Calculated properties

* RbAg<sub>2</sub>VSe<sub>3</sub>S (C2), elements: metals: r2SCAN lowest E<sub>f</sub> (antisite pair) 1.13 eV
* Na2PdC2 (P-3m1): r2SCAN in-plane (ab) hole effective mass 9.3 m0, c-axis hole mass m<sub>h</sub>,c 0.30 m0
* Ba2ScNpO6 (Fm-3m): r2SCAN energy above the ground-state hull 0.0 meV per atom, atomization energy per atom 6.42 eV/atom, calculated density 7.09 g/cc, formation energy with SOC -3.489 eV/atom
* Zn3Al2Te6 (R3): r2SCAN static dielectric constant 9.9
* YRuGe<sub>2</sub> (Immm): r2SCAN average interband ε₂ between 800 and 2500 nm 28
* YNiRhGa<sub>2</sub> (P4/nmm): r2SCAN ΔH<sub>f</sub> -0.76 eV/atom
* TlAg<sub>2</sub>PO<sub>4</sub> (I222): r2SCAN + SOC magnitude of the valence-band spin splitting 0.00 meV, valence-band spin-splitting coefficient α 0.06 eV Å, magnitude of the conduction-band spin splitting 3 meV, coefficient α of the linear-in-k spin splitting in the conduction band 0.13 eV Å
* FeB2O4 (P-1), at 300 K: r2SCAN+U 50% thermal conductivity accumulation frequency at 100 nm grain size 161 cm⁻¹, 90% thermal conductivity accumulation frequency at 100 nm grain size 566 cm⁻¹
* GdOs<sub>2</sub>Si<sub>2</sub> (I4/mmm): r2SCAN average volume per atom 16.9 Å^3/atom
* LiVCoGe (F-43m), double counting: fixed, bands: pbesol, kelvin: 600: PBEsol+DMFT at 600 K with a fixed double counting share of the density of states projected onto magnetic ions at the poorer gap edge in dynamical mean-field theory (0 if there is no gap or a wide band sets it) 0.00 %
* R3m InGaZnO<sub>4</sub>(11-20)/R-3m TlBiS<sub>2</sub>(01-12) stack: r2SCAN+rVV10 ideal work of separation 0.97 J/m^2, closest atomic contact across the interface 2.30 Å, interface dipole (ID) -0.11 eV
* Na2LiAl2(PO4)3 (I41/acd): r2SCAN net magnetization 0.00 μB per atom
* CsScCrCl6 (C2): r2SCAN+U+rVV10 net magnetization 0.44 μB per atom
* La2Zr2O7 (Fd-3m), electrons: r2SCAN + SOC thermoelectric power at 600 K and a carrier density of 1e+18 cm⁻³ -680 uV/K, thermoelectric power at 600 K and a carrier density of 1e+19 cm⁻³ -482 uV/K, thermoelectric power at 600 K and a carrier density of 1e+20 cm⁻³ -294 uV/K, thermoelectric power at 600 K and a carrier density of 1e+21 cm⁻³ -149 uV/K
* ordered Ba<sub>1.5</sub>Sr<sub>0.5</sub>Ge (Ibam): r2SCAN + SOC (remark: The undoped crystal's own electrons and holes change the coefficient by 10 μV/K or more up to 10¹⁹ per cm³ at 300 K, up to 10¹⁹ at 600 K and up to 10²⁰ at 900 K, and the second set's often at heavier doping and lower temperature too. Those values, of which some even have their sign reversed, hang on the gap, and on giving electrons and holes the same relaxation time. r2SCAN usually makes a gap too narrow. HSE06 gives these bands a gap of 0.24 eV) undoped electrical conductivity over relaxation time at room temperature 0.18 ×10¹⁸ per Ω m s, undoped electrical conductivity over relaxation time at 600 K 1.1 ×10¹⁸ per Ω m s, undoped electrical conductivity over relaxation time at 900 K 2.6 ×10¹⁸ per Ω m s
* Na<sub>2</sub>NdHoO<sub>4</sub> (I-4m2): HSE06 (remark: 4f levels left out) computed electronic band gap 5.29 eV
* Fm-3m CsH(110) on R-3m Cs2O(0001): r2SCAN+rVV10 with HSE06 band edges VBM of CsH relative to Cs<sub>2</sub>O -1.28 eV, CBM of CsH relative to Cs<sub>2</sub>O -0.33 eV
* K2TiGeS5 (Cmc21): r2SCAN+rVV10 minimum germanium–sulfur bond distance d<sub>min</sub> 2.11 Å, minimum titanium–sulfur bond distance d<sub>min</sub> 2.16 Å, minimum potassium–sulfur bond distance d<sub>min</sub> 3.11 Å
* Mo<sub>2</sub>Si<sub>3</sub>C<sub>5</sub> (R3m): r2SCAN lowest zone-center optical phonon frequency (negative if imaginary) 77.07 cm⁻¹
* stannite Cu<sub>2</sub>ZnGeSe<sub>4</sub>, substitutional Sb on the Ge site: r2SCAN with HSE06 band edges trap level E<sub>t</sub> − E<sub>v</sub> (+/0) 0.50 eV, trap depth E<sub>c</sub> − E<sub>t</sub> (+/0) 0.30 eV
* Cs2MgCdAsP (I212121): PBEsol+D3 (remark: doubtful: it includes the strain energy of another functional's geometry) E<sub>mix</sub> (ref. Cs<sub>2</sub>MgCdP<sub>2</sub> and Cs<sub>2</sub>MgCdAs<sub>2</sub>, both P-4m2) 2.330 meV per atom
* chalcopyrite CuGaS<sub>2</sub> (I-42d), uniaxially strained by -0.75% along [100]: PBEsol+D3(BJ) computed electronic band gap 0.81 eV [experiment: unstrained CuGaS2 (chalcopyrite, I-42d): band gap = 2.49 eV (direct)]
* D03-ordered Fe<sub>3</sub>Al, ε<sub>biax</sub> = +3.6% in the (111) plane: r2SCAN+SOC near-Fermi-level density of states (DOS, window half-width ≈ 0.2 eV) 0.720 states/eV per atom, maximum local spin moment 2.674 μ_B, maximum absolute local orbital moment 0.070 μ_B [experiment: unstrained Fe3Al (D03, Fm-3m): ordered moment = 1.46 μB (for Fe, Fe1 site)]
* amorphous Hf62Si27Zr11 oxide: r2SCAN+rVV10 (remark: a learned potential made the glass; this method failed its lab check; its conductivities tend to be low) k<sub>AF</sub> (T = 300 K) 0.705 W/m·K, 300 K thermal diffusivity 0.305 mm²/s